Calculated properties

| compound | space group | theory | volume of the unit cell (Z = 1) [Å³] | volume per atom [Å³] |
|---|---|---|---|---|
| Ba$_{3}$HgMg$_{3}$N$_{3}$Sr$_{3}$Zn$_{2}$ | Pmmm, no. 47 | r2SCAN | 389.6 | 25.98 |